DFT results

Crystal; Symmetry; System; Method; Remark; Result
potassium carbide; I4₁/acd; -; r2SCAN shifted to the HSE06 gap; -; "lowest photon energy with direct absorption coefficient α_dir ≥ 1 μm⁻¹ 4.89 eV; calculated absorption onset relative to the band gap 0.37 eV; lowest photon energy with direct absorption coefficient α_dir ≥ 10 μm⁻¹ 5.45 eV; direct optical absorption coefficient α at λ = 589 nm 0.00 per μm; theoretical maximum power conversion efficiency of a 0.5 μm thick solar cell from direct absorption 0.0 %"
Sn₆Se₅S; C2/m; -; r2SCAN+rVV10; metallic, and in good metals electrons carry most of the heat; "B/G 1.73; longitudinal wave speed cL 4.07 km/s; transverse sound velocity 2.32 km/s; average elastic wave velocity vm 2.58 km/s; TD 258 K; minimal lattice thermal conductivity (k_min) 0.55 W/mK"
C₁₄H₇N₄O₁₂Rb; P1̄; -; r2SCAN+rVV10; -; "pressure derivative of the band gap -8.4 meV/GPa; calculated band-gap deformation potential dE_g/d ln V 0.12 eV; calculated hydrostatic deformation potential of the lowest direct gap (dE/d ln V) 0.17 eV; bulk modulus B 13.8 GPa"
ZnSn₂O₅; Cmcm; -; DFT-r2SCAN; -; "nearest-neighbour bond length d(Zn–O) 1.95 Å; nearest-neighbour bond length d(Sn–O) 2.00 Å"
CsRb2LaF6; C2/m; -; DFT-r2SCAN; -; "Rb quadrupolar coupling magnitude 12.4 MHz; frequency of the uppermost Rb NQR line 7.12 MHz; electric field gradient Vzz at La -4.57 ×10²¹ V/m²; ηQ(La) 0.79; La quadrupolar coupling magnitude 22.8 MHz; frequency of the uppermost La NQR line 4.56 MHz"
MnIrBr₆; P3̄1m; -; r2SCAN+U+rVV10; -; "magnetic moment on the manganese atom 4.36 μB; magnetic moment on the iridium atom -0.30 μB; magnetic moment on the bromine atom -0.03 μB"
baddeleyite (zirconia); -; complex of a Zr vacancy and H at an interstitial site; DFT-r2SCAN; "the host may rearrange around v_Zr–H_i(-5); v_Zr–H_i(-5) may not be converged; at or just beyond a band edge in HSE06"; charge-state transition level (-3/-5) referenced to the VBM 4.45 eV
glassy As-Ge-Se-Te (28 at.% Ge, 25 at.% Se and 16 at.% Te, balance As); -; -; r2SCAN+rVV10; "a learned potential made the glass; this method failed its lab check; its conductivities tend to be low"; "Allen–Feldman κ at 100 K 0.136 W/mK; Allen–Feldman κ at 150 K 0.144 W/mK; Allen–Feldman κ at 200 K 0.147 W/mK; Allen–Feldman κ at 250 K 0.149 W/mK; Allen–Feldman κ at 400 K 0.151 W/mK; Allen–Feldman κ at 500 K 0.151 W/mK"
SrLaMnSbO6; Pc; -; r2SCAN+U and HSE06; signs depend on the cell's orientation; "piezoelectric tensor component e11 -0.26 C/m²; piezoelectric tensor component e12 -0.04 C/m²; piezoelectric tensor component e13 -0.01 C/m²; piezoelectric tensor component e15 0.05 C/m²; piezoelectric tensor component e24 -0.09 C/m²; piezoelectric tensor component e26 -0.07 C/m²"
In₇Ga₂₄VN₃₂; P4̄3m; -; r2SCANh; -; "theoretical density 6.35 g/cm³; formation energy with respect to competing phases 67 meV per atom"
Mg₄IrCu₂; R3̄m; -; DFT-r2SCAN; -; electronic DOS at the Fermi energy 0.41 per eV per atom
C₂₄H₂₆Br₂Si₂; P1̄; -; r2SCAN+rVV10; -; volume 11.0 Å^3/atom